{"compound": "CdAlSiN3", "space_group": "P21", "method": "HSEsol", "unit cell volume [Å³]": 133.2, "number of formula units Z": 2}
{"compound": "spinel Co2VO4", "method": "r²SCAN+rVV10", "unit cell volume [Å³]": 566.2, "number of formula units Z": 8}